Simulation summary

Calculations on trigonal AlIn3P2Sb2 (space group P3m1) (on the lattice of Ga3AlP2Sb2) with PBEsol yield a lowest optical phonon at the zone centre (negative if imaginary) of -32.29 cm⁻¹.
With HSE06, we obtain for orthorhombic ZnRu3 (space group Pmmm) a lowest optical phonon at the zone centre (negative if imaginary) of 118.8 cm⁻¹.
With N12, we obtain for tetragonal InPtRh2 (space group P4/mmm) a lowest optical phonon at the zone centre (negative if imaginary) of 107.0 cm⁻¹.
With r2SCAN, we obtain for PdAuNiSn2 (space group P3m1) (-0.5% biaxial strain in the (10-10) plane) a lowest optical phonon at the zone centre (negative if imaginary) of 56.24 cm⁻¹.
With PBEsol, we obtain for wurtzite CdTe (space group P6_3mc) a lowest optical phonon at the zone centre (negative if imaginary) of 27.16 cm⁻¹.
Calculations on rhombohedral Sn3Ge6Si (space group R3m) with PET-OMat-S (machine-learned potential) yield a lowest optical phonon at the zone centre (negative if imaginary) of 32.43 cm⁻¹.
Calculations on orthorhombic ZnHg4Se2Te3 (space group Imm2) (+3% shear strain between [001] and [010]) with Stillinger-Weber (force field) yield a lowest optical phonon at the zone centre (negative if imaginary) of 32.78 cm⁻¹.
With PBEsol, we obtain for Cd3HgTe4 (space group R3m) (+2.25% uniaxial strain along [1-100], other dimensions held) (remark: doubtful: differences from other cells or methods may come from unequal k-meshes, smearings or other settings) a lowest optical phonon at the zone centre (negative if imaginary) of 20.68 cm⁻¹.
With optB86b-vdW+U, we obtain for hexagonal NiO2 (space group P6_3mc) a lowest optical phonon at the zone centre (negative if imaginary) of 30.58 cm⁻¹.
Calculations on tetragonal RhLaAs (space group I4_1md) (-2.25% biaxial strain in the (001) plane, other dimensions held) with r2SCAN yield a lowest optical phonon at the zone centre (negative if imaginary) of 72.08 cm⁻¹.
Calculations on hexagonal AlPt5 (space group P-62m) (on the lattice of Pt5In) with PBEsol yield a lowest optical phonon at the zone centre (negative if imaginary) of 55.29 cm⁻¹.
Calculations on tetragonal Ga4BAs5 (space group I-4m2) (+2% uniaxial strain along [100]) with PBEsol yield a lowest optical phonon at the zone centre (negative if imaginary) of 59.50 cm⁻¹.
Calculations on anti-ReO3 Cu3N with SevenNet-l3i5 (machine-learned potential) yield a lowest optical phonon at the zone centre (negative if imaginary) of 83.91 cm⁻¹.
With HSE06, we obtain for tetragonal Ir2Zr2La (space group I4/mmm) a lowest optical phonon at the zone centre (negative if imaginary) of 73.81 cm⁻¹.
With r2SCAN, we obtain for trigonal Cd6SeTe5 (space group P3m1) a lowest optical phonon at the zone centre (negative if imaginary) of 18.72 cm⁻¹, a mean lattice thermal conductivity at 300 K of 4.000 W/(m K), a lattice thermal conductivity across the c axis at 300 K of 4.134 W/(m K) and a mean lattice thermal conductivity at 300 K with a single isotope of each element of 4.048 W/(m K).
Calculations on tetragonal CdKRbO2 (space group I4mm) with PBEsol yield a lowest optical phonon at the zone centre (negative if imaginary) of 64.95 cm⁻¹, a mean electronic relative permittivity of 3.271, a mean lattice thermal conductivity at 300 K of 1.481 W/(m K), a lattice thermal conductivity across the c axis at 300 K of 1.319 W/(m K), a lattice thermal conductivity along the c axis at 300 K of 1.804 W/(m K) and a mean lattice thermal conductivity at 300 K with a single isotope of each element of 1.486 W/(m K).
With PBEsol, we obtain for hexagonal VLiO2 (space group P6_3/mmc) (on the lattice of LiNbO2) a lowest optical phonon at the zone centre (negative if imaginary) of 64.43 cm⁻¹.
With PET-MAD-S 1.6 (machine-learned potential), we obtain for hexagonal AcNaTe2 (space group P6_3/mmc) a lowest optical phonon at the zone centre (negative if imaginary) of 11.51 cm⁻¹.
Calculations on tetragonal BiZnZr (space group I4/mmm) with HSE06 yield a lowest optical phonon at the zone centre (negative if imaginary) of 61.14 cm⁻¹.
Calculations on tetragonal Ga2LiNaS4 (space group I-4) with PBEsol yield a lowest optical phonon at the zone centre (negative if imaginary) of 95.73 cm⁻¹, a mean electronic relative permittivity of 4.827, a long-wavelength refractive index (mean over directions) of 2.197 and a birefringence (extraordinary less ordinary index) of 0.034.
With r2SCAN, we obtain for In3Ga2AsSb4 (space group R3m) (-1.5% uniaxial strain along [0001]) a lowest optical phonon at the zone centre (negative if imaginary) of 27.48 cm⁻¹.
With r2SCAN, we obtain for monoclinic CoK2F2Br2 (space group C2/m) (+1% biaxial strain in the (001) plane) a lowest optical phonon at the zone centre (negative if imaginary) of 67.69 cm⁻¹.
Calculations on monoclinic C2HgN2S2 (space group P2_1/c) (on the lattice of C2HgN2Se2) with r2SCAN+D3(BJ) yield a lowest optical phonon at the zone centre (negative if imaginary) of 19.58 cm⁻¹.
Calculations on rhombohedral MgGeO3 (space group R32) with PBEsol yield a lowest optical phonon at the zone centre (negative if imaginary) of 207.3 cm⁻¹, a mean electronic relative permittivity of 3.871, a mean lattice thermal conductivity at 300 K of 14.31 W/(m K), a lattice thermal conductivity across the c axis at 300 K of 13.17 W/(m K), a lattice thermal conductivity along the c axis at 300 K of 16.60 W/(m K) and a mean lattice thermal conductivity at 300 K with a single isotope of each element of 14.60 W/(m K).
Calculations on cubic GaLaInCa (space group F-43m) with PBEsol yield a lowest optical phonon at the zone centre (negative if imaginary) of 96.16 cm⁻¹, an electron-phonon coupling constant λ of 0.785 and an electrons' mean free path at 300 K of 3.184 nm.
With PET-OMAD-S (machine-learned potential), we obtain for In2Ga3As4Sb (space group R3m) (+2% biaxial strain in the (0001) plane) a lowest optical phonon at the zone centre (negative if imaginary) of 29.37 cm⁻¹.
Calculations on cubic ZnCuNiMg (space group F-43m) (at 7.5 GPa) with HSE06 yield a lowest optical phonon at the zone centre (negative if imaginary) of 152.5 cm⁻¹.
With HSE06, we obtain for hexagonal TiO (space group P-6m2) a lowest optical phonon at the zone centre (negative if imaginary) of 465.5 cm⁻¹.
Calculations on orthorhombic SnP3 (space group Pmm2) (on the lattice of SnAs3) with HSE06 yield a lowest optical phonon at the zone centre (negative if imaginary) of -272.0 cm⁻¹.
With r2SCAN, we obtain for monoclinic NbSc2KO6 (space group C2/m) (on the lattice of KY2NbO6) a lowest optical phonon at the zone centre (negative if imaginary) of -114.6 cm⁻¹, a mean electronic relative permittivity of 4.117 and a long-wavelength refractive index (mean over directions) of 2.029.
Calculations on tetragonal AlTaY (space group P4/nmm) with MACE-MPA-0 (machine-learned potential) yield a lowest optical phonon at the zone centre (negative if imaginary) of 72.63 cm⁻¹.
With r2SCAN+D3(BJ), we obtain for triclinic C2ClNO (space group P-1) (at 3 GPa) a lowest optical phonon at the zone centre (negative if imaginary) of 90.80 cm⁻¹.